| Crystal | Space group | Method | Remark | Result |
|---|---|---|---|---|
| erbium cobaltite perovskite | - | r2SCAN+U shifted to the HSE06 gap | - | zero-frequency electronic refractive index 2.33; electronic dielectric constant 5.44; n(589 nm) 2.45; birefringence Δn at long wavelengths 0.050; birefringence at a wavelength of 589 nm 0.062; Abbe number (ν_d) 13 |
| amorphous silicon phosphorus barium oxide (P/(Si+P+Ba) = 0.29, Ba/(Si+P+Ba) = 0.17) | - | r2SCAN+rVV10 | a learned potential made the glass; this method failed its lab check; its conductivities tend to be low | Allen–Feldman thermal conductivity κ_AF at T = 600 K 0.690 W m⁻¹ K⁻¹ |
| cubic Sc-Mg-Fe compound Sc4MgFe | F-43m | r2SCAN | - | scandium 3d occupation number per atom 1.9; Sc 3d-band center vs. E_F (occupied states) -1.15 eV; iron 3d occupation number per atom 6.9; Fe 3d-band center vs. E_F (occupied states) -2.08 eV |
| monoclinic K2CuH2F8 | P2_1/c | r2SCAN | - | calculated minimum direct band gap 0.93 eV |